Simulation summary

1. BaAg$_2$GeSe$_4$ in I222, No. 23, $\mathrm{Al_{Ge}}$, at the chemical potential limit most favorable to the defect: r2SCAN+rVV10 with HSE06 band edges (remark: Its formation energy is below zero at every Fermi level, so either the crystal takes up this defect in bulk, or a competing phase that would limit it isn't listed) defect formation energy at the valence band maximum (q = 0) -0.21 eV, defect formation energy at the valence band maximum (q = -1) -0.17 eV
2. CaSc$_2$S$_4$ in Pnma, No. 62, $\mathrm{Li_{Ca}}$: HSE (remark: further charges may be stable) charge-state transition level (0/1-) referenced to the VBM 0.03 eV, charge-state transition level (0/1-) under the CBM 2.24 eV
3. monoclinic HfO$_2$ in P2$_1$/c, No. 14, $\mathrm{S_{O}}$-$\mathrm{Ta_{Hf}}$ pair: r²SCAN (remark: S_O–Ta_Hf(+5) may not be converged; the host may rearrange around S_O–Ta_Hf(+5); a level of S_O–Ta_Hf may be missing) E$_b$ (positive = bound) for ($\mathrm{S_{O}}$–$\mathrm{Ta_{Hf}}$)$^{5+}$ from $\mathrm{S_{O}}^{4+}$ + $\mathrm{Ta_{Hf}}^{1+}$ -0.75 eV
4. Nb$_2$Ru$_5$Al in Pmmm, No. 47: PET-OMat-S (machine-learned potential) average volume per atom 15 Å³ per atom
5. Nb$_2$Ir$_2$InSb(101) surface in I$\bar{4}$2d, No. 122, NbSb termination above Ir: r²SCAN workfunction 4.2 eV
6. MgPd3O6 in Cmmm, at 300 K: r²SCAN lattice thermal conductivity along the a axis 27 W/m-K, lattice thermal conductivity along [010] 20 W/m-K, c-axis phonon thermal conductivity k$_{ph}$ 32 W/m-K
7. SbP$_5$ in Cm, No. 8: r2SCAN+rVV10 incompressibility 24 GPa
8. Fe$_2$Pd$_6$Au in C2/m, No. 12: r²SCAN principal component of the electric field gradient at the iron site -2.14 ×10²¹ V/m², quadrupole asymmetry parameter for iron 0.40
9. Na$_5$EuTaP$_4$ in Cc, No. 9: r²SCAN conduction-band effective mass 0.84 mₑ
10. Y-for-Ni substitution at the NiSi/Si interface, NiSi(001) ∥ Si(001), 2D concentration of 1.12×10¹⁴ atoms per cm²: r²SCAN (remark: another sort of site lies lower; an idealized interface; this method failed its lab check) change in n-type Schottky barrier height (doped − undoped) -0.24 eV
11. TlFeCl4 in P21/m: HSE maximum absolute site-projected moment within Fe spheres 3.93 μ_B, maximum absolute site-projected moment within Cl spheres 0.14 μ_B
12. Zn3O(SO4)2 in P21/m: r²SCAN position of the hole polaron level relative to the valence band edge 2.06 eV, E$_{ST}$(h⁺) 0.579 eV
13. PbMnSn$_2$Cl$_8$ in P$\bar{1}$, No. 2: r2SCAN+U+rVV10 enthalpy of formation -1.3 eV per atom
14. Mg$_2$HgTe$_3$ in Cmc2$_1$, No. 36, temperature: 300: Boltzmann equation in PET-MAD, on a structure that the potential relaxed and DFT didn't fractional contribution of the wave-like channel to κ$_{ph}$ at T = 300 K from the BTE using a machine-learning potential (MLP) 5.26 %, Γ$_{4ph}$/Γ$_{total}$ of heat-carrying modes (300 K, BTE, ML potential) 21.5 %, Λ$_{50}$ at 300 K (phonon BTE, MLIP) 79.1 nm, lattice contribution to the a-axis thermal conductivity at 300 K (MLFF + BTE) 1.11 W/m-K, BTE-calculated LTC along the b axis at 300 K using a machine-learning force field (MLFF) 1.33 W/m-K, phonon thermal conductivity along the c axis at 300 K from the BTE with an ML potential 1.72 W/m-K
15. MnPS$_3$(001) [C2/m] with a Li$_2$S(111) [Fm$\bar{3}$m] overlayer: r2SCAN+rVV10 interface separation energy 0.243 J/m2, smallest cross-interface atomic separation 2.73 Å, interface dipole (ID) -0.0851 eV
16. Sr$_3$N$_2$ in R$\bar{3}$c, No. 167: r²SCAN electron effective mass for density of states calculations 0.25 mₑ, 300 K effective density of conduction-band states N$_C$ 3.2e+18 per cm³, energy offset of the second conduction band from the first 2.10 eV, effective mass (holes) 2.6 mₑ, density of states effective mass of holes 7.8 mₑ, hole effective density of states (Nv) at 300 K 5.4e+20 per cm³
17. ZrNb$_2$Al$_4$ in I4/mmm, No. 139: r²SCAN volume-normalised absorption cross-section of a small spherical particle in water over 400–700 nm 14 μm²/μm³, volume-normalised absorption cross-section of a small spherical particle in water over 700–1350 nm 4.9 μm²/μm³
18. Sc$_5$ZrRh$_6$(010) surface in Cmmm, No. 65, 6.7 Å slab: HSE (remark: doubtful: it includes the strain energy of another functional's geometry) E$_{surf}$ 1.7 J/m2
19. Mg$_2$Pd$_5$ in C2/c, No. 15: r²SCAN average imaginary part of the interband relative permittivity (800–2500 nm) 39
20. TmMgGa in P$\bar{6}$2m, No. 189: r2SCAN+SOC (remark: The undoped crystal's own electrons and holes change the coefficient by 10 μV/K or more up to 10²⁰ per cm³ at 300 K, up to 10²¹ at 600 K and up to 10²¹ at 900 K, and the second set's often at heavier doping and lower temperature too. Those values, of which some even have their sign reversed, hang on the overlap, and on giving electrons and holes the same relaxation time. r2SCAN can close a real gap. In the DFT code and without spin-orbit coupling, HSE06 gives these bands no gap) thermoelectric power of the undoped crystal parallel to the a axis at 300 K -10 μV K⁻¹, thermoelectric power of the undoped crystal parallel to the a axis at 600 K -26 μV K⁻¹, thermoelectric power of the undoped crystal parallel to the a axis at 900 K -37 μV K⁻¹, thermopower S (undoped, c direction, 300 K) -24 μV K⁻¹, thermopower S (undoped, c direction, 600 K) -41 μV K⁻¹, thermopower S (undoped, c direction, 900 K) -39 μV K⁻¹
21. Hf$_2$Ge in I4/mcm, No. 140: PET-MAD-S 1.6 (machine-learned potential) average volume per atom 19 Å³ per atom
22. K$_2$MnTe$_2$ in Ibam, No. 72, for T = 300 K: r2SCAN+rVV10 phonon frequency below which 50% of the heat is carried for a grain size of 100 nm 31 cm-1, phonon frequency below which 90% of the heat is carried for a grain size of 100 nm 88 cm-1
23. CuPt-ordered In$_2$SbAs(11$\bar{2}$0) surface in R3m, No. 160, In$_2$SbAs termination above In$_2$SbAs: r2SCAN+rVV10 out-of-plane displacement of outer antimony atoms (positive away from the slab centre) 0.48 Å, out-of-plane displacement of outer arsenic atoms (positive away from the slab centre) 0.06 Å
24. Li$_2$Cu$_2$NpSe$_4$ in C2/m, No. 12: r²SCAN principal component of the electric field gradient at the lithium site 0.146 ×10²¹ V/m², quadrupole asymmetry parameter for lithium 0.07, modulus of the lithium nuclear quadrupole coupling e²Qq/h 0.142 MHz, highest ν$_{NQR}$(Li) 0.071 MHz, principal component of the electric field gradient at the copper site -0.91 ×10²¹ V/m², quadrupole asymmetry parameter for copper 0.99
25. Rh2IrIn3 in Cmmm: r²SCAN interband ε$_2$ at 3 eV 12, interband ε$_2$ at 5 eV 7.5
26. TaFeSi in P2$_1$/m, No. 11: r²SCAN electronic DOS at the Fermi energy 0.51 per eV per atom
27. MnScSe$_3$ in R$\bar{3}$, No. 148: r²SCAN Mn 3d partial density of states at the Fermi level per eV per Mn atom 0.39, Sc 3d partial density of states at the Fermi level per eV per Sc atom 0.16, Se 4p partial density of states at the Fermi level per eV per Se atom 0.40
28. TaMoS$_4$ in Pm, No. 6: r2SCAN+rVV10 modulus of elasticity in shear 38.0 GPa, E 92.9 GPa, Poisson's ratio 0.22, density ρ 5.99 g/cc, bulk modulus 40.7 GPa, A^U 5.6
29. Y$_2$PoS$_2$ in P$\bar{3}$m1, No. 164: r2SCAN+rVV10 electron effective mass for density of states calculations 0.94 mₑ, 300 K effective density of conduction-band states N$_C$ 2.3e+19 per cm³, energy offset of the second conduction band from the first 1.27 eV, effective mass (holes) 0.80 mₑ, density of states effective mass of holes 1.1 mₑ, hole effective density of states (Nv) at 300 K 3e+19 per cm³
30. Y3Co3Zn in Cmcm: r²SCAN modulus of elasticity in shear 29.7 GPa, E 79.5 GPa, Poisson's ratio 0.34, density ρ 6.31 g/cc, bulk modulus 83.1 GPa, A^U 0.24
31. YbCrO$_3$ in Pnma, No. 62: r2SCAN+U principal component of the electric field gradient at the chromium site 0.46 ×10²¹ V/m², quadrupole asymmetry parameter for chromium 0.35, modulus of the chromium nuclear quadrupole coupling e²Qq/h 1.68 MHz, highest ν$_{NQR}$(Cr) 0.857 MHz
32. Ti4InN2S in P-6m2, +2.4% biaxial strain in the (11-20) plane, other dimensions held: PBEsol+DMFT highest long-lived on-site d-electron moment in the paramagnetic (PM) phase 0.123 μ_B, instantaneous d-shell moment (maximum over sites) 1.557 μ_B, quasiparticle mass enhancement 1.219